Q: What does r2SCAN meta-GGA give for the (100) surface of SrMgGe (Pnma, orthorhombic) (Sr termination above Mg)?
A: The displacement of surface strontium atoms away from the middle of the slab is -0.20 angstrom.

Q: What does r2SCAN+rVV10 give for body-centered cubic Ta(110)/SiO2(100) [P41212]?
A: The minimum distance across the interface d_min is 1.96 angstrom.

Task: estimate the r2SCAN meta-GGA result for wurtz-stannite Li2CdGeO4.
Answer: B0 83 GPa

Q: What does r2SCAN+rVV10 give for Na2BiPuSe4 (P2/m, monoclinic)?
A: The energy separation to the next valence band of the same spin is 0.09 eV.

Q: What does HSE06 hybrid DFT give for Sn replacing Ge in zinc-blende Si0.5Ge0.5 (F-43m, cubic) (chemically ordered alloy) (remark: Sn_Ge(0) can rearrange into a lower defect; shallow levels aren't counted)?
A: The sole stable charge state q is 0 e.

Task: estimate the r2SCAN meta-GGA result for Ni4Cu3Ga2 (P-3m1).
Answer: 400–700 nm absorption cross section per volume of a sphere in water in the small-particle limit 24 μm²/μm³ and 700–1350 nm absorption cross section per volume of a sphere in water in the small-particle limit 5.0 μm²/μm³

Q: What does r2SCAN+rVV10 give for CsNa2Tl3Cl6 (C2/m)?
A: The calculated E_gap is 3.53 eV.

Task: estimate the r2SCAN meta-GGA result for BaGa2SiS6 (P1).
Answer: sulfur 3p occupation number per atom 4.7 and mean energy of the filled sulfur 3p states measured from the valence band edge -2.00 eV

Q: What does r2SCAN meta-GGA give for ThIr3B2 (P6/mmm, hexagonal)?
A: The largest on-site spin moment (sphere-integrated) is 0.10 μ_B.

Task: estimate the r2SCAN meta-GGA result for Ir2AgZn5 (I4/mmm, tetragonal) (uniaxially strained by -1% along [100]).
Answer: D(E) averaged from about 0.2 eV below to about 0.2 eV above EF 0.355 states/eV per atom, strain energy 0.856 meV per atom and stress along the uniaxial loading direction (positive for tension) -2.072 GPa

Q: What does r2SCAN meta-GGA give for CuAlGeSe4 (I-4, tetragonal)?
A: The root-mean-square displacement of Cu along one axis at 0 K is 0.053 angstrom, the root-mean-square displacement of Al along one axis at 0 K is 0.053 angstrom, the root-mean-square displacement of Ge along one axis at 0 K is 0.041 angstrom and the root-mean-square displacement of Se along one axis at 0 K is 0.043 angstrom.

Task: estimate the r2SCAN+rVV10 result for orthorhombic Bi2MoO6(100)/cubic BaO(100).
Answer: separation work 1.20 J m-2, minimum distance across the interface d_min 2.11 angstrom and interface dipole potential step ΔV 2.56 eV

Task: estimate the r2SCAN+rVV10 with HSE06 band edges result for P2/c ZnWO4(111) on P4/ncc Sr3SiO5(101).
Answer: valence band offset ΔEv (positive if lower in the substrate) -0.98 eV and conduction band offset ΔEc (positive if lower in the substrate) -2.24 eV

Task: estimate the r2SCAN meta-GGA result for Zr3Al2 (P42/mnm, tetragonal).
Answer: Re(ε) at 633 nm 1.7 and ε″(633 nm) 14

Q: What does r2SCAN+rVV10 give for non-crystalline Al2O3–SrO–HfO2–La2O3 (34.3 mol% Al2O3, 27.7 mol% SrO, 26.3 mol% HfO2, 11.7 mol% La2O3) (remark: a learned potential made the glass)?
A: The dens. is 5.181 g/cc, the Young's modulus is 103.064 GPa, the ⟨CN_cation⟩ is 5.523, the average bond distance is 2.184 angstrom and the energy of formation ΔEf is -3.438 eV atom⁻¹.

Task: estimate the rev-vdW-DF2 result for Ba2Ni3 (P-3m1).
Answer: crystallographic density Dx 5.51 g/cc, energy relative to competing phases -19 meV per atom and density of states at the Fermi level 0.92 per eV per atom

Task: estimate the r2SCAN+rVV10 with HSE06 band edges result for Pnma ScAlO3(001) on P21/m HfS3(001).
Answer: valence band offset ΔEv (positive if lower in the substrate) -0.375 eV and conduction band offset ΔEc (positive if lower in the substrate) 4.22 eV

Q: What does r2SCAN meta-GGA give for Hf2NbMn3 (R-3m, rhombohedral)?
A: The polycrystalline transverse sound velocity is 2.598 km/s and the Debye characteristic temperature from elastic data is 339.6 K.

Q: What does r2SCAN meta-GGA give for WMo5 (Cmmm)?
A: The mean interband ε″ (800–2500 nm) is 20.

Task: estimate the r2SCAN meta-GGA result for the (100) surface of Ba2V3O9 (P21, monoclinic) (O (out of 3 O) termination above 2 O (out of 3 O) and V).
Answer: V magnetic moment (topmost sites, within atomic spheres) 0.00 μ_B

Q: What does r2SCAN meta-GGA give for Ca5MgCu (P4/mmm, tetragonal)?
A: The width of the photon-energy range with hyperbolic dispersion is 0.00 eV and the mean interband ε″ (800–2500 nm) is 31.

Task: estimate the r2SCAN meta-GGA result for A15 Mo3Ga (Pm-3n).
Answer: Mo phonon band center 198 cm-1 and Ga phonon band center 198 cm-1

Q: What does r2SCAN meta-GGA give for LaPt2Al (Pnma)?
A: The formation energy is -1.23 eV atom⁻¹.

Q: What does SevenNet-l3i5 (machine-learned potential) give for NaLi2CrF6 (R-3, rhombohedral) (remark: without LO-TO splitting)?
A: The ω_max(Γ) is 501 cm-1.